{"compound": "GeNiPdSi", "space_group": "Pmc21, #26", "method": "MACE-MPA-0 (machine-learned potential)", "unit cell volume (Z = 2) [Å³]": 113.4}
{"compound": "C10H13BrN2O4", "space_group": "P21, #4", "method": "r2SCAN+rVV10", "unit cell volume (Z = 2) [Å³]": 598.2, "volume per atom [Å³]": 9.970}
{"compound": "ordered Cs0.25Rb0.5K0.25H", "space_group": "P4/mmm, #123", "method": "HSE06", "unit cell volume [Å³]": 223.6, "number of atoms in the cell": 8}
{"compound": "copper lanthanum yttrium sulfide Cu2LaYS4", "space_group": "I-4m2, #119", "method": "r²SCAN", "unit cell volume [Å³]": 328.9, "number of atoms in the cell": 16}
{"compound": "LiY3SiSe6S", "space_group": "P21", "method": "r2SCAN+rVV10", "unit cell volume [Å³]": 537.4, "number of formula units Z": 2}
{"compound": "rhenium ruthenium nitride Re2RuN", "space_group": "P-6m2, #187", "method": "r²SCAN", "unit cell volume [Å³]": 47.80, "number of formula units Z": 1}
{"compound": "Al3Bi3InP", "space_group": "Pmm2, #25", "method": "r²SCAN", "unit cell volume [Å³]": 239.9, "number of formula units Z": 1}
{"compound": "intermetallic Nb2W2Mo", "space_group": "Fmm2, #42", "method": "r²SCAN", "unit cell volume [Å³]": 331.8, "number of atoms in the cell": 20}
{"compound": "rubidium scandium telluride RbScTe2", "space_group": "R-3m, #166", "method": "r2SCANh", "unit cell volume (hexagonal axes) [Å³]": 1647, "number of atoms in the cell": 48}
{"compound": "manganese disilicide", "space_group": "P6422, #181", "method": "r²SCAN", "unit cell volume (Z = 3) [Å³]": 103.2}
{"compound": "Ga6P2As3Sb", "space_group": "P3m1", "method": "optB86b-vdW", "unit cell volume (12 atoms) [Å³]": 278.9}
{"compound": "potassium platinum oxide K2PtO2", "space_group": "Immm, #71", "method": "r²SCAN", "unit cell volume (Z = 2) [Å³]": 171.7}
{"compound": "intermetallic HoCoPd6", "space_group": "Fm-3m, #225", "method": "r²SCAN", "unit cell volume [Å³]": 500.5, "number of formula units Z": 4}
{"compound": "hafnium niobium nitride Hf5NbN6", "space_group": "P-3m1, #164", "method": "LDA", "unit cell volume [Å³]": 132.3, "number of formula units Z": 1, "volume per atom [Å³]": 11.02}
{"compound": "cobalt platinum silicide Co2Pt3Si10", "space_group": "I4/mmm, #139", "method": "PBEsol", "unit cell volume [Å³]": 433.7, "number of atoms in the cell": 30}
{"compound": "ordered Ba0.5Sr0.5HfO3", "space_group": "I-42m, #121", "method": "PBEsol", "unit cell volume (20 atoms) [Å³]": 278.1}
{"compound": "barium silver oxide BaAgO2", "space_group": "P4/mmm, #123", "method": "PBEsol+D3(BJ)", "unit cell volume [Å³]": 63.01, "number of atoms in the cell": 4}
{"compound": "monoclinic Cu6Sn5", "method": "r²SCAN", "unit cell volume [Å³]": 777.0, "number of atoms in the cell": 44}
{"compound": "strontium nickel silicide SrNiSi2", "space_group": "P21/m, #11", "method": "HSE06", "unit cell volume (Z = 2) [Å³]": 145.1}
{"compound": "Cd4SSe2Te3Zn2", "space_group": "P1, #1", "method": "HSE06", "unit cell volume (12 atoms) [Å³]": 350.0}
{"compound": "As2PdSe3Y6", "space_group": "C2/m, #12", "method": "r²SCAN", "unit cell volume [Å³]": 584.9, "number of formula units Z": 2, "volume per atom [Å³]": 24.37}
{"compound": "intermetallic Pt2FePd5", "space_group": "I4/mmm, #139", "method": "PET-OMat-S (machine-learned potential)", "unit cell volume (16 atoms) [Å³]": 240.3}
{"compound": "C2H5O3Re", "space_group": "P21/c, #14", "method": "HSE06+D3", "unit cell volume [Å³]": 496.1, "number of formula units Z": 4}
{"compound": "intermetallic Ni3AgCuGa3", "space_group": "Pmm2, #25", "method": "r²SCAN", "unit cell volume (8 atoms) [Å³]": 104.0, "volume per atom [Å³]": 13.00}